{"compound": "KRbMg2Bi2 intermetallic", "space_group": "P4mm", "method": "DFT-PBEsol", "unit cell volume [Å³]": 204.9, "number of atoms in the cell": 6}
{"compound": "Ga4In2AsP3Sb2", "space_group": "C2", "method": "HISS", "unit-cell volume [Å³]": 592.6, "number of atoms in the cell": 24}
{"compound": "AlNi6Cu intermetallic", "space_group": "P4/mmm", "method": "EAM (force field)", "conventional cell volume (Z = 1) [Å³]": 92.35}
{"compound": "Al3In2As4Sb", "space_group": "Cm", "method": "DFT-PBE", "conventional cell volume [Å³]": 544.8, "number of atoms in the cell": 20}
{"compound": "TaRu", "space_group": "Cmcm", "method": "MACE-MPA-0 (machine-learned potential)", "unit cell volume (Z = 4) [Å³]": 130.2, "volume per atom [Å³]": 16.28}
{"compound": "In2PAs", "space_group": "P-4m2", "method": "CHGNet 0.3.0 (machine-learned potential)", "unit-cell volume [Å³]": 112.1, "number of atoms in the cell": 4, "volume per atom [Å³]": 28.02}
{"compound": "cesium thiocyanate", "space_group": "Pnma", "method": "DFT-r2SCAN", "cell volume V (16 atoms) [Å³]": 427.4}
{"compound": "Sr2NaO6At", "space_group": "Fm-3m", "method": "DFT-HSE06", "conventional cell volume [Å³]": 570.7, "number of atoms in the cell": 40}
{"compound": "Bi3AsTe3", "space_group": "P21/m", "method": "r²SCAN+rVV10", "volume of the conventional unit cell [Å³]": 467.9, "number of atoms in the cell": 14, "volume per atom [Å³]": 33.42}
{"compound": "mercury gallium selenide HgGa2Se2", "space_group": "R-3m", "method": "r²SCAN+rVV10", "unit-cell volume (hexagonal axes, Z = 3) [Å³]": 395.2, "volume per atom [Å³]": 26.35}
{"compound": "holmium niobium silicide Ho2Nb3Si4", "space_group": "Pnma", "method": "DFT-r2SCAN", "cell volume [Å³]": 644.0, "number of atoms in the cell": 36, "volume per atom [Å³]": 17.89}
{"compound": "TiAg3Al8 intermetallic", "space_group": "C222", "method": "DFT-PBEsol", "unit cell volume (24 atoms) [Å³]": 420.4, "volume per atom [Å³]": 17.52}
{"compound": "zinc tantalum nitride Zn2TaN3", "space_group": "Cmc21", "method": "HSE06+D3", "cell volume V [Å³]": 296.4, "number of atoms in the cell": 24}
{"compound": "lead(II) oxide", "space_group": "P213", "method": "DFT-PBEsol", "unit-cell volume [Å³]": 152.2, "number of atoms in the cell": 8}
{"compound": "scandium nickel boride Sc2NiB2", "space_group": "Pmmm", "method": "DFT-PBE", "cell volume (Z = 2) [Å³]": 124.3, "volume per atom [Å³]": 12.43}
{"compound": "monoclinic InGaO3", "space_group": "C2/m", "method": "PET-OMat-S (machine-learned potential)", "unit-cell volume [Å³]": 257.3, "number of atoms in the cell": 20}